Computed values

[r2SCAN] V11Fe (space group Immm): density of states within about 0.4 eV of the Fermi energy = 1.314 states/eV per atom, Hill-averaged shear modulus G_H = 39.97 GPa, E_Hill = 112.5 GPa, isotropic Poisson ratio (VRH) = 0.408, longitudinal sound speed in the polycrystalline material = 6.229 km/s, v_t (polycrystal) = 2.458 km/s
[sX-LDA] SnCdSe2 (space group Pmmn, #59): computed bandgap energy = 0.25 eV
[r2SCAN+rVV10] C10H7ClN4 (space group P-1, #2): C 2p PDOS per atom integrated over occupied states = 2.7, occupied C 2p band centre relative to the VBM = -4.84 eV, H 1s PDOS per atom integrated over occupied states = 0.7, occupied H 1s band centre relative to the VBM = -5.52 eV, N 2p PDOS per atom integrated over occupied states = 3.3, occupied N 2p band centre relative to the VBM = -4.18 eV
[r2SCAN] FeNi3Rh (space group Cmcm, #63): V/N = 11.7 Å^3/atom
[r2SCAN with HSE06 band edges] CaAl2SiO6 (space group Cc, #9): p-type pinning energy E_pin(p) − E_VBM = 2.24 eV, n-type doping limit below the CBM = 2.21 eV
[r2SCAN+rVV10] Fm-3m Pt(111) on R3m GeTe(11-20) (remark: this method failed a lab check: work of separation): work of separation W_sep = 2.40 J m⁻²
[r2SCAN with HSE06 band edges] Ag2InGaO4 (space group P-3m1, #164), H_i: charge-state transition level (+/0) referenced to the VBM = 1.70 eV, charge-state transition level (+/0) under the CBM = 0.05 eV
[PBEsol] BaIrNiSi2 (space group I-4m2, #119): computed bandgap energy = 0.00 eV